Calculated properties

With self-consistent phonons (a learned potential corrected by r²SCAN, on DFT's structure as the potential relaxed it when warm), we obtain for Nb15TcC16 in Im-3m (temperature: 300) a SCPH vibrational entropy S_vib at 300 K (r2SCAN-corrected potential) of 608 J/(mol K) and a degree of anharmonicity σ at 300 K from SCPH with a machine-learned potential corrected to r2SCAN, neglecting zero-point vibrations of 0.26.
Calculations on Ta4N5 in I4/m (temperature: 300) with self-consistent phonons (a learned potential corrected by r²SCAN, on DFT's structure as the potential relaxed it when warm) yield a SCPH vibrational entropy S_vib at 300 K (r2SCAN-corrected potential) of 181.8 J/(mol K), a minimum T with no imaginary phonon modes (SCPH + r²SCAN-corrected MLIP) of 0.0 K and a degree of anharmonicity σ at 300 K from SCPH with a machine-learned potential corrected to r2SCAN, neglecting zero-point vibrations of 0.16.
With self-consistent phonons (a learned potential corrected by r²SCAN, on DFT's structure as the potential relaxed it when warm), we obtain for Ca3In2O6 in Pbam (temperature: 300) a SCPH vibrational entropy S_vib at 300 K (r2SCAN-corrected potential) of 232 J/(mol K), a minimum T with no imaginary phonon modes (SCPH + r²SCAN-corrected MLIP) of 20 K and a degree of anharmonicity σ at 300 K from SCPH with a machine-learned potential corrected to r2SCAN, neglecting zero-point vibrations of 0.24.
With self-consistent phonons (a learned potential corrected by r²SCAN, on DFT's structure as the potential relaxed it when warm), we obtain for Ag2CuAsO4 in P1 a SCPH vibrational entropy S_vib at 300 K (r2SCAN-corrected potential) of 231.2 J/(mol K), a vibrational contribution to the free energy at 300 K by SCPH with an interatomic potential corrected to the r2SCAN level of 5.6 meV per atom, a volume at 300 K from SCPH with an r2SCAN-corrected machine-learned potential of 13.68 Å^3/atom and an anharmonicity score σ^A at 300 K from SCPH using an r2SCAN-corrected MLIP of 0.268.
With self-consistent phonons (a learned potential corrected by r²SCAN, on DFT's structure as the potential relaxed it when warm), we obtain for Zr7RhInAl in P4/mmm (temperature: 300) a SCPH vibrational entropy S_vib at 300 K (r2SCAN-corrected potential) of 361 J/(mol K) and a degree of anharmonicity σ at 300 K from SCPH with a machine-learned potential corrected to r2SCAN, neglecting zero-point vibrations of 0.17.
Calculations on zirconium monoboride (ZrB) in R-3m (temperature: 300) with self-consistent phonons (a learned potential corrected by r²SCAN+D4, on DFT's structure as the potential relaxed it when warm) yield a SCPH vibrational entropy S_vib at 300 K (r2SCAN-corrected potential) of 34.8 J/(mol K), a minimum T with no imaginary phonon modes (SCPH + r²SCAN-corrected MLIP) of 0.0 K and a degree of anharmonicity σ at 300 K from SCPH with a machine-learned potential corrected to r2SCAN, neglecting zero-point vibrations of 0.12.
With self-consistent phonons (a learned potential corrected by r²SCAN, on DFT's structure as the potential relaxed it when warm), we obtain for FeAl3Si2 in Pbcn (temperature: 300) a SCPH vibrational entropy S_vib at 300 K (r2SCAN-corrected potential) of 129.6 J/(mol K), a minimum T with no imaginary phonon modes (SCPH + r²SCAN-corrected MLIP) of 0.0 K and a degree of anharmonicity σ at 300 K from SCPH with a machine-learned potential corrected to r2SCAN, neglecting zero-point vibrations of 0.19.
With self-consistent phonons (a learned potential corrected by r²SCAN, on DFT's structure as the potential relaxed it when warm), we obtain for A15 Ta3Au in Pm-3n (temperature: 300) a SCPH vibrational entropy S_vib at 300 K (r2SCAN-corrected potential) of 167.6 J/(mol K), a minimum T with no imaginary phonon modes (SCPH + r²SCAN-corrected MLIP) of 0.0 K and a degree of anharmonicity σ at 300 K from SCPH with a machine-learned potential corrected to r2SCAN, neglecting zero-point vibrations of 0.18.
Calculations on InTiS2 in P63/mmc (temperature: 300) with self-consistent phonons (a learned potential corrected by r²SCAN, on DFT's structure as the potential relaxed it when warm) yield a SCPH vibrational entropy S_vib at 300 K (r2SCAN-corrected potential) of 134.4 J/(mol K) and a degree of anharmonicity σ at 300 K from SCPH with a machine-learned potential corrected to r2SCAN, neglecting zero-point vibrations of 0.27.